Computed values

Mg5Pd3 (space group Cmmm)
functional: MACE-MPA-0 (machine-learned potential)
heat of formation: -0.55 eV/atom

AcRu2P2 (space group I4/mmm)
functional: r²SCAN
heat of formation: -1.12 eV/atom

CoIr5Ga4 (space group P4/mmm)
functional: r²SCAN
heat of formation: -0.33 eV/atom

BiGaSeO6 (space group P312)
functional: GGA-PBEsol
remark: doubtful: two programs disagree under PBEsol
heat of formation: -1.25 eV/atom